{"compound": "hexagonal MnFe6Ge6", "space_group": "P6/mmm", "method": "r2SCAN + SOC", "magnetic anisotropy constant [MJ/m³]": 0.68, "magnetic anisotropy energy [meV per magnetic atom]": 0.11, "magnetic anisotropy field [T]": 1.5, "magnetic hardness parameter": 0.82, "bound on the energy product [kJ/m³]": 254, "spin magnetisation [T]": 1.13}
{"compound": "rhombohedral Zr2Mn3Ni", "space_group": "R-3m", "method": "r2SCAN + SOC", "magnetic anisotropy constant [MJ/m³]": -0.78, "magnetic anisotropy energy [meV per magnetic atom]": -0.12, "spin magnetisation [T]": 0.89}
{"compound": "VRh5In4", "space_group": "P4/mmm", "method": "r2SCAN + SOC", "magnetic anisotropy constant [MJ/m³]": 0.16, "magnetic anisotropy energy [meV per magnetic atom]": 0.16}
{"compound": "Mn2PtAuSb2", "space_group": "R3m", "method": "r2SCAN + SOC", "magnetic anisotropy constant [MJ/m³]": 0.15, "magnetic anisotropy energy [meV per magnetic atom]": 0.058, "spin magnetisation [T]": 0.84}